Computed values

* MgHfSb [No. 129]: r2SCAN meta-GGA plasma energy 3.18 eV, √⟨v_F²⟩ 6.14 ×10⁵ m/s, ρ0 × λ 30.8 ×10⁻¹⁶ Ω m², minimum plasma energy ħω_p 1.12 eV, Drude plasma energy (maximum over directions) 3.82 eV, product of bulk resistivity and mean free path (ρ0λ) along the optimal axis 21.6 ×10⁻¹⁶ Ω m²
* Ag2MgAsSe4 [No. 82]: r2SCAN+rVV10 daylight transmittance of a 10 nm film 61 %, hyperbolic bandwidth 0.20 eV, mean interband ε″ (800–2500 nm) 3.0
* ordered In0.5Al0.25Ga0.25S0.5Se0.5 [No. 6]: rVV10 calculated bandgap 0.56 eV
* K2Zr(PO4)2 [No. 147]: r2SCAN meta-GGA electric field gradient Vzz at K -2.12 ×10²¹ V/m², K quadrupolar asymmetry parameter ηQ 0.00, magnitude of the K quadrupole coupling constant 3.10 MHz, K NQR frequency ν_NQR (highest line) 1.55 MHz, electric field gradient Vzz at Zr -0.28 ×10²¹ V/m², Zr quadrupolar asymmetry parameter ηQ 0.00
* ordered Mg0.5Zn0.5SnAs2 [No. 82], Al replacing Mg (Al_Mg): HSE06 hybrid DFT (+/0) donor level above the valence band 0.97 eV, (+/0) donor level below the conduction band 0.00 eV
* ScIr2Al [No. 225]: MS2 calculated bandgap 0.00 eV
* Ra3Nb2O2(PO4)4 [No. 2]: r2SCAN meta-GGA energy above the convex hull 0.0 meV atom⁻¹, cohesive energy of the solid 5.94 eV atom⁻¹, crystal density 4.99 g/cm^3, DFT+SOC formation energy -2.901 eV atom⁻¹
* Mg2TaPd9 [P4/mmm], neutral N interstitial, 24-atom cell: DFT (PBEsol) D(E) averaged from about 0.4 eV below to about 0.4 eV above EF 0.559 states/eV per atom
* zinc-blende ZnS, S monovacancy neighboring a H interstitial defect (V_S–H_i): r2SCAN meta-GGA metastable (+/0) donor level above the valence band 2.37 eV, metastable (0/-) acceptor level above the valence band 1.63 eV
* Ba2CdS3 [Pnma]: r2SCAN+rVV10 K/G 1.82, longitudinal elastic wave velocity (vl) 4.14 km/s, transverse sound velocity 2.33 km/s, average elastic wave velocity vm 2.59 km/s, θ_Debye 255 K, minimum phonon thermal conductivity 0.53 W/(m K)
* silver(III) oxide (Ag2O3) [No. 43], self-trapped hole polaron: r2SCAN meta-GGA (remark: no self-trapped carrier was found) self-trapping energy EST 0.00 eV
* Ti2V5Mo4 [No. 12]: r2SCAN meta-GGA unscreened intraband plasma energy 5.14 eV, smallest principal value of unscreened ħω_p 4.24 eV, position of the lowest plasmon resonance 10.97 eV, −ε1/ε2 at 633 nm 0.12, solar energy absorption of an opaque layer 34 %, daylight transmittance of a 10 nm film 16 %
* Ca3Pd9B2As [No. 164]: r2SCAN meta-GGA E_f -0.64 eV atom⁻¹
* MgPd8Te2 [No. 12]: r2SCAN meta-GGA ⟨q_Bader⟩(Mg) 1.61 e, ⟨q_Bader⟩(Pd) -0.28 e, ⟨q_Bader⟩(Te) 0.31 e
* Cs2K3NaCl6 [C2/m]: r2SCAN+rVV10 shortest Na–Cl bond length 2.89 Å, shortest K–Cl bond length 3.04 Å, shortest Cs–Cl bond length 3.35 Å
* silver aluminum sulfide (AgAlS2) [No. 166]: r2SCAN shifted to the HSE06 gap n(E ⊥ c) at 589 nm 2.56, RI at 589 nm (along c) 2.78 [experimental value: AgAlS2 (chalcopyrite, I-42d): refractive index = 2.3]